First-principles data

compound & space group & system & method & remark & result & observed \\
\hline
NbRu₂Al & Fm3̄m & - & DFT-LDA & - & lowest optical phonon at the zone centre (negative if imaginary) 206.2 cm⁻¹ & - \\
SnCl₃Br & Pmn2₁ & - & HSE06+D3 & - & lowest optical phonon at the zone centre (negative if imaginary) 22.30 cm⁻¹ & - \\
Ba₂ScRuO₆ & Fm3̄m & - & GGA-PBEsol & not the ground state & lowest optical phonon at the zone centre (negative if imaginary) 116.5 cm⁻¹ & - \\
Bi₂O₂Se & I4/mmm & [001]–[110] shear strain: +1.5% & PET-MAD-S 1.6 (machine-learned potential) & - & lowest optical phonon at the zone centre (negative if imaginary) 40.77 cm⁻¹ & - \\
MgTiPtPd & F4̄3m & - & HSE12s & - & lowest optical phonon at the zone centre (negative if imaginary) 88.77 cm⁻¹ & - \\
Zr₂TaMo₃ & P2/m & - & SevenNet-0 (machine-learned potential) & - & lowest optical phonon at the zone centre (negative if imaginary) 54.66 cm⁻¹ & - \\
Ta2O5 & Pmmn & -3% biaxial strain in the (001) plane & r²SCAN & - & lowest optical phonon at the zone centre (negative if imaginary) 19.58 cm⁻¹ & - \\
Sn₆SiC & P3m1 & - & HSE & - & lowest optical phonon at the zone centre (negative if imaginary) 28.04 cm⁻¹ & - \\
Mg₅SSeTe₃ & R3m & - & r²SCAN & - & lowest optical phonon at the zone centre (negative if imaginary) 29.73 cm⁻¹ & - \\
SrPdCu₄ & P6̄m2 & - & r²SCAN & - & lowest optical phonon at the zone centre (negative if imaginary) 78.18 cm⁻¹ & - \\
Ag₂ZnSiO₄ & Pc & +3% biaxial (001) strain at constant perpendicular cell length & HSE & - & lowest optical phonon at the zone centre (negative if imaginary) 39.62 cm⁻¹ & - \\
rhombohedral Sb & R3̄m & +1% equibiaxial strain in (112̄0) & HSE & - & lowest optical phonon at the zone centre (negative if imaginary) 127.9 cm⁻¹ & - \\
CsCl-type HfRu & - & ε_[111] = -1.5%, uniaxial & PET-MAD-S 1.6 (machine-learned potential) & - & lowest optical phonon at the zone centre (negative if imaginary) 155.8 cm⁻¹ & - \\
In₃Ga₂P₂Sb₃ & R3m & ε_[0001] = -0.5%, uniaxial & SevenNet-l3i5 (machine-learned potential) & - & lowest optical phonon at the zone centre (negative if imaginary) 25.93 cm⁻¹ & - \\
TiSi4C5 & I-4 & +1.2% biaxial strain in the (001) plane & r²SCAN & - & lowest optical phonon at the zone centre (negative if imaginary) 297.1 cm⁻¹; mean electronic relative permittivity 8.853; long-wavelength refractive index (mean over directions) 2.975; birefringence (extraordinary less ordinary index) -0.021 & - \\
HfSiGe₂O₈ & Cmmm & - & PET-OMAD-S (machine-learned potential) & - & lowest optical phonon at the zone centre (negative if imaginary) 39.20 cm⁻¹ & - \\
Ba₃NiO₄ & R3̄c & ε_[112̄0] = +2.4%, uniaxial & r²SCAN & - & lowest optical phonon at the zone centre (negative if imaginary) -458.7 cm⁻¹ & - \\
SnPt₂Se₆ & C2/m & - & r2SCAN+rVV10 & - & lowest optical phonon at the zone centre (negative if imaginary) 64.23 cm⁻¹ & - \\
Na₂LiRhCl₆ & R3 & ε_[0001] = -0.8%, uniaxial & GGA-PBEsol & - & lowest optical phonon at the zone centre (negative if imaginary) 58.63 cm⁻¹; mean electronic relative permittivity 3.132; long-wavelength refractive index (mean over directions) 1.770; birefringence (extraordinary less ordinary index) -0.145 & - \\
HfSeTe & P3̄m1 & - & BEEF-vdW & - & lowest optical phonon at the zone centre (negative if imaginary) 11.52 cm⁻¹ & - \\
CaWO₄ & P2/c & +1.6% equibiaxial strain in (100) & r²SCAN & - & lowest optical phonon at the zone centre (negative if imaginary) 70.62 cm⁻¹; mean electronic relative permittivity 3.873; long-wavelength refractive index (mean over directions) 1.968 & unstrained CaWO4 (scheelite, I41/a): electronic permittivity 3.65 (in the basal plane), refractive index 1.93 (single crystal, at 589 nm, mean of the principal indices) \\
SnAs₂O₆F₂ & P3̄m1 & - & r2SCAN+D3(BJ) & - & lowest optical phonon at the zone centre (negative if imaginary) -119.7 cm⁻¹ & - \\
Ca6Si2O & Fm-3m & - & GGA-PBEsol & - & lowest optical phonon at the zone centre (negative if imaginary) -69.18 cm⁻¹ & - \\
InAl4SbAs4 & R3m & +1% biaxial strain in the (11-20) plane, other dimensions held & GGA-PBEsol & - & lowest optical phonon at the zone centre (negative if imaginary) 37.01 cm⁻¹ & - \\